{"formula": "Ba2H5Rh", "sg": "I4mm, No. 107", "xc": "HSE06", "calculated band gap [eV]": 0.82}
{"formula": "Ca7Bi3O2", "sg": "I4/mmm", "case": "+0.8% biaxial strain in the (001) plane", "xc": "HSEsol", "calculated band gap [eV]": 0.00}
{"formula": "AlCaO4Y", "sg": "I4mm, No. 107", "xc": "HSE06", "calculated band gap [eV]": 5.14}
{"formula": "AgAl5Te2Se6", "sg": "P2", "xc": "HSE06", "calculated band gap [eV]": 2.16}
{"formula": "GeSi3TaW", "sg": "P4mm, No. 99", "case": "-1.6% biaxial strain in the (100) plane", "xc": "AM05", "calculated band gap [eV]": 0.00}
{"formula": "Cd4STe4Zn (11-20) surface", "sg": "R3m, No. 160", "case": "6.6 Å film", "xc": "HSE06", "calculated band gap [eV]": 2.31}
{"formula": "AsBiFe2NSr2", "sg": "Cm, No. 8", "xc": "PBEsol+DMFT", "calculated band gap [eV]": 0.00}
{"formula": "BaMoN4Sr2", "sg": "Pmn21, No. 31", "xc": "HSE06", "calculated band gap [eV]": 3.17}
{"formula": "As2La2Ni2SiSn", "sg": "P4mm, No. 99", "case": "-1% biaxial strain in the (001) plane", "xc": "LDA", "calculated band gap [eV]": 0.00}
{"formula": "SrB2H6", "sg": "R3m", "xc": "HSE06", "calculated band gap [eV]": 5.63}
{"formula": "Na2PaS4Sc", "sg": "P2/m, No. 10", "xc": "r²SCAN", "calculated band gap [eV]": 0.00}
{"formula": "TiRh", "sg": "P4/mmm", "case": "-3% uniaxial strain along [001]", "xc": "HSE06", "calculated band gap [eV]": 0.00, "experimental value": "unstrained TiRh (phase not stated): band gap 0 eV (a metal, no gap)"}
{"formula": "AgMoF6", "sg": "P-1", "xc": "HSE06", "calculated band gap [eV]": 1.89}
{"formula": "Ba2Cu3O2Se2", "sg": "I4/mmm, No. 139", "xc": "HSE06", "calculated band gap [eV]": 0.05}
{"formula": "CsI6RbSn", "sg": "P4/nmm, No. 129", "xc": "HSE12", "calculated band gap [eV]": 0.89}
{"formula": "AuInO2", "sg": "P63/mmc, No. 194", "xc": "PBEsol", "calculated band gap [eV]": 0.00}